Ga5Ir3Sc2 (Cmc2_1)
functional: r2SCAN
intraband plasma frequency: 3.04 eV
Fermi-surface rms average of vF: 3.71 ×10⁵ m/s
resistivity–mean free path product (ρλ): 21.3 ×10⁻¹⁶ Ω m²
lowest free-carrier plasma energy: 1.72 eV
ħω_p (max): 4.27 eV
ρ × λ (best axis): 11.5 ×10⁻¹⁶ Ω m²

VTi2Te4 (Cm)
functional: r2SCAN
B0: 51 GPa

VPd4Pt4 (I4/mmm)
functional: r2SCAN
principal EFG component Vzz at the V site: -1.46 ×10²¹ V/m²
vanadium electric field gradient (EFG) asymmetry parameter: 0.00
absolute value of eQV_zz/h at the vanadium nucleus: 1.83 MHz
highest ν_NQR(V): 0.392 MHz
principal EFG component Vzz at the Pd site: 3.01 ×10²¹ V/m²
palladium electric field gradient (EFG) asymmetry parameter: 0.56

monolayer WSSe (Se side down) on RhTe2
functional: r2SCAN+rVV10
unrelaxed work of separation W_sep: 0.304 J/m^2
height of the monolayer above the substrate surface: 3.51 Å
contact work function: 5.198 eV
sheet-induced vacuum level shift: 0.288 eV

GaCoPdTi (F-43m)
functional: MACE-MPA-0 (machine-learned potential)
remark: doubtful: the cell is unstable against strain in DFT
longitudinal acoustic velocity (polycrystalline average): 4.952 km/s
vt (polycrystal): 1.712 km/s
Debye temperature ΘD from the average sound velocity: 241.9 K

Al3GaAg2 (P2_1/m)
functional: r2SCAN
unscreened Drude plasma frequency ħω_p: 5.65 eV
smallest principal Drude plasma energy ħω_p: 4.54 eV
energy of the lowest plasmon mode: 12.88 eV
−Re(ε)/Im(ε) at a wavelength of 633 nm: 0.42
solar energy absorption of an opaque layer: 27 %
daylight transmittance of a 10 nm film: 11 %

ScKO2 (R-3m), potassium on the scandium site
functional: r2SCAN with HSE06 band edges
remark: further charges may be stable
N_unpaired (q = -1): 1
N_unpaired (q = -2): 0.00

Pa2RbS5 (Immm)
functional: r2SCAN+rVV10
net spin moment: 0.12 μB per atom

Rh4Zn (I4/m)
functional: r2SCAN
Rh 4d PDOS at EF (states/eV/Rh atom): 1.05
Zn 3d PDOS at EF (states/eV/Zn atom): 0.025

Sc7PS5 (Cmcm)
functional: r2SCAN
E_f: -1.89 eV/atom

MnLaGe3 (I4mm)
functional: r2SCAN
C11: 124 GPa
C12: 38.2 GPa
C13: 50.6 GPa
C33: 120 GPa
C44: 36.1 GPa
C66: 35.8 GPa

Mn6CN (R-3)
functional: r2SCAN
average atomic basin volume of manganese from Bader analysis: 12.4 Å^3
average atomic basin volume of carbon from Bader analysis: 10.6 Å^3
average atomic basin volume of nitrogen from Bader analysis: 9.8 Å^3

ZnGeN2 (P2_1/c)
functional: r2SCAN
r.m.s. amplitude of vibration of zinc parallel to the a axis at 298 K: 0.075 Å
rms vibrational amplitude of Zn in the b direction at 298 K: 0.074 Å
root-mean-square displacement of zinc along the c axis at 298 K: 0.072 Å
r.m.s. amplitude of vibration of germanium parallel to the a axis at 298 K: 0.060 Å
rms vibrational amplitude of Ge in the b direction at 298 K: 0.058 Å
root-mean-square displacement of germanium along the c axis at 298 K: 0.055 Å

ZnTe (P6_422)
functional: a photovoltaic cell's simulation (drift-diffusion, with HSE06's gap and AMSET on r2SCAN's bands)
power conversion efficiency under 520 nm laser illumination: 29.1 %
fill factor under 520 nm laser illumination: 82 %
short-circuit current density Jsc normalized to laser irradiance at 520 nm: 383 mA/W
open-circuit photovoltage under laser excitation at 520 nm: 0.93 V

melt-quenched amorphous As–S (26 at.% As and 74 at.% S)
functional: HSE06
remark: a learned potential made the glass
calculated gap without tail states: 2.882 eV

V2WRu (P4/mmm)
functional: r2SCAN
C11: 468 GPa
C12: 178 GPa
C13: 162 GPa
C33: 472 GPa
C44: 94.6 GPa
C66: 96.3 GPa